| formula | symmetry | functional | remark | result |
|---|---|---|---|---|
| Ca₂SnBi₆ | C2/m | r²SCAN+rVV10 | - | cell volume V (18 atoms) 555.8 Å³ |
| tetragonal scheelite BiVO4 | I41/a | r2SCAN | - | cell volume V (Z = 4) 304.8 Å³ |
| CaCu3Se3 | R-3 | r²SCAN+rVV10 | - | cell volume V (hexagonal axes, Z = 6) 834.5 Å³ |
| TiCu₃O₄ | Cm | PBEsol | - | cell volume V (16 atoms) 197.5 Å³ |
| Li₃PS₂Se₂ | Fmm2 | LDA | doubtful: it relaxed to a cell whose proportions differ from the given one's by over 8% | cell volume V (Z = 4) 574.5 Å³ |
| In2SiGeO7 | P21 | r2SCAN | - | cell volume V (Z = 2) 271.9 Å³ |
| Ti₂Cu₃Ru | Cmmm | r2SCAN | - | cell volume V (12 atoms) 160.5 Å³ |
| Ca₂PbSnO₆ | C2/m | SevenNet-0+D3(BJ) (machine-learned potential) | - | cell volume V 269.2 Å³; number of atoms in the cell 20 |